DFT results

Q: What does r2SCAN+rVV10 give for GaSbO₄ (gallium antimonate) (I4₁md)?
A: The mass density is 6.62 g/cc and the cohesive energy of the solid is 4.74 eV/atom.
Measurements on GaSbO4 (tetragonal, P42/mnm) find a density of 6.57 g/cm³ (powder, from lattice parameters, X-ray density).

Q: What does r2SCAN give for V₂Ni₃Rh₄ (C2/m)?
A: The vanadium 3d density of states at the Fermi energy per eV per vanadium atom is 1.08, the nickel 3d density of states at the Fermi energy per eV per nickel atom is 1.05 and the rhodium 4d density of states at the Fermi energy per eV per rhodium atom is 0.71.

Q: What does r2SCAN give for MgGa₃Al (Cmce)?
A: The ε2^inter(0.5 eV) is 186, the ε2^inter(0.75 eV) is 138, the ε2^inter(1 eV) is 106, the ε2^inter(1.25 eV) is 89, the ε2^inter(1.5 eV) is 61 and the ε2^inter(2 eV) is 36.

Q: What does r2SCAN give for AgCu4(AsO4)3 (C2/c) (at 300 K)?
A: The force from third-order IFCs as % of that from second-order IFCs at classical thermal displacements is 17, the percent of heat-carrying phonon scattering due to four-phonon processes is 15 and the percent of lattice heat conduction due to interband phonon tunneling is 37.

Task: estimate the PBEsol result for substitutional Cd on the Al site (Cd_{Al}) in In₃Al₂P₅ (C2/m) (1 in 6).
Answer: average DOS within approximately ±0.4 eV of the Fermi level 0.446 states/eV per atom

Q: What does r2SCAN+rVV10 give for Ca₃RhBi₃ (C2/m)?
A: The ⟨q_Bader⟩(Ca) is 1.37 e, the ⟨q_Bader⟩(Rh) is -1.01 e and the ⟨q_Bader⟩(Bi) is -1.03 e.

Q: What does r2SCAN give for hafnon (hafnium silicate)?
A: The electronic dielectric permittivity εel (r2SCAN meta-GGA) is 3.71.
In experiments on HfSiO4 (phase not stated), the electronic permittivity is 3.8.

Task: estimate the r2SCAN result for HoCoC₂ (Amm2).
Answer: spectral position of the reflectivity minimum 550 nm and reflectance at the local minimum of the reflection spectrum 33 %

Q: What does r2SCAN+rVV10 give for C₆H₈CdN₁₀S₂ (P2₁/c)?
A: The ΔEf is 0.1 eV/atom.

Q: What does HSE06 give for GaV₂O₆ (P4₂nm)?
A: The calculated min. direct gap is 2.44 eV.

Task: estimate the HSE06 result for SiC (silicon carbide) (P3m1) (+1.5% biaxial strain in the (11-20) plane).
Answer: calculated direct band gap 3.763 eV, E_strain 8.311 meV/atom and ⟨σ∥⟩ (tension positive) 8.446 GPa
Measurements on unstrained SiC (3C, F-43m) find a smallest direct gap of 6.0 eV (298 K).

Task: estimate the PBEsol+DMFT at 600 K with no U on the anions and a fixed double counting result for Mn₃GaN (manganese gallium nitride) (Pm3̄m) (double counting: fixed, bands: pbesol, kelvin: 600).
Answer: spectral weight on magnetic ions normalised to the total at the poorer edge of the DMFT energy gap, assigned 0 if there is no gap or a broad band sets it 0.00 %

Q: What does HSE06 give for a random alloy of Mo0.75Cr0.25Te2 (P63/mmc)?
A: The calculated electronic band gap is 0.4 eV.

Task: estimate the r2SCAN result for a (100) slab of Cu₂ZrTe₂Se (C2/m).
Answer: E_surf 0.2 J/m2

Task: estimate the r2SCAN result for bismuth occupying Ge or Si lattice sites at the interface of germanium on (111)-oriented silicon (1.95×10¹⁴ per cm²).
Answer: energy with respect to the main interfacial site when replacing Ge in the germanium interior 0.19 eV

Q: What does r2SCAN+rVV10 give for P63/mmc VP(10-10) on P-3m1 CaMg2Sb2(10-11)?
A: The smallest cross-interface atomic separation is 2.56 Å and the dipole potential step across the interface is 1.50 eV.

Q: What does HSE06 give for a P interstitial (Pᵢ) in GaP (gallium phosphide) (remark: further charges may be stable)?
A: The zero-phonon line (ZPL) for hole capture at q = -1 is 1.40 eV, the reorganization energy for hole capture by the q = -1 defect is 0.28 eV, the ⟨ħω⟩ (h⁺ capture, initial q = -1) is 29 meV, the lower bound on the electron–phonon coupling strength (Huang–Rhys S) for hole capture at defect charge -1 is 9.7, the ΔEb (classical, nonradiative hole capture, q = -1) is 1.11 eV and the peak emission energy Eem for hole capture at charge -1 (if radiative) is 1.12 eV.

Task: estimate the r2SCAN result for Na₂IrF₆ (sodium hexafluoroiridate(IV)) (P4₂/mnm).
Answer: E_above_hull 0.0 meV/atom, cohesive energy of the solid 3.97 eV/atom, mass density 4.67 g/cc, formation energy E_f calculated with spin–orbit coupling (SOC) -2.380 eV/atom and atomization energy per atom with SOC 3.91 eV/atom

Q: What does r2SCAN+rVV10 give for orthorhombic BaZnOS (010) on top of tetragonal CaZnF₄ (101)?
A: The work of separation (WoS) is 0.77 J/m2, the smallest cross-interface atomic separation is 2.33 Å and the dipole potential step across the interface is 0.37 eV.

Q: What does HSE06 give for Sr2AcNpN4 (P2/m)?
A: The calculated electronic band gap is 1.2 eV.

Task: estimate the r2SCAN+rVV10 result for PdPTe (Pbcn).
Answer: E_above_hull 87 meV/atom, cohesive energy of the solid 3.83 eV/atom, mass density 6.61 g/cc and formation energy E_f calculated with spin–orbit coupling (SOC) -0.328 eV/atom

Q: What does r2SCAN+U+rVV10 give for TlCo₂SbCl₈ (C2/m)?
A: The E_above_hull is 101 meV/atom, the mass density is 3.65 g/cc and the formation energy E_f calculated with spin–orbit coupling (SOC) is -0.949 eV/atom.

Task: estimate the r2SCAN+rVV10 result for C₆H₅NO₅S (P1̄).
Answer: second-order elastic constant C24 6.4 GPa, second-order elastic constant C25 2.2 GPa, second-order elastic constant C26 7.0 GPa, second-order elastic constant C34 5.3 GPa, second-order elastic constant C35 5.6 GPa and second-order elastic constant C36 2.6 GPa

Q: What does SG4 give for TaP (tantalum phosphide) (I4₁md) (-1.6% uniaxial strain along [110])?
A: The lowest zone-center optical phonon frequency (negative if imaginary) is 145.5 1/cm.